hexagonal CaPd5 [P6/mmm, #191] | r2SCAN, harmonic | lowest optical phonon at Γ (negative if imaginary) by r2SCAN 52 cm⁻¹ | highest phonon at Γ without the LO shift by r2SCAN 273 cm⁻¹ | lowest phonon among the waves that double the cell (negative if imaginary) by r2SCAN 31 cm⁻¹ | most imaginary phonon (negative, or 0 if there is none) by r2SCAN 0 cm⁻¹ | top of the phonon spectrum by r2SCAN 290 cm⁻¹ | mean phonon frequency by r2SCAN 137 cm⁻¹
cubic AgZn7 [Fm-3m, #225] | r2SCAN, harmonic | lowest optical phonon at Γ (negative if imaginary) by r2SCAN 83 cm⁻¹ | highest phonon at Γ without the LO shift by r2SCAN 200 cm⁻¹ | lowest phonon among the waves that double the cell (negative if imaginary) by r2SCAN 60 cm⁻¹ | most imaginary phonon (negative, or 0 if there is none) by r2SCAN 0 cm⁻¹ | top of the phonon spectrum by r2SCAN 200 cm⁻¹ | mean phonon frequency by r2SCAN 118 cm⁻¹
Zr3GeN [Cmcm] | r2SCAN, harmonic | lowest optical phonon at Γ (negative if imaginary) by r2SCAN 122 cm⁻¹ | highest phonon at Γ without the LO shift by r2SCAN 541 cm⁻¹ | lowest phonon among the waves that double the cell (negative if imaginary) by r2SCAN 69 cm⁻¹ | most imaginary phonon (negative, or 0 if there is none) by r2SCAN 0 cm⁻¹ | top of the phonon spectrum by r2SCAN 541 cm⁻¹ | mean phonon frequency by r2SCAN 239 cm⁻¹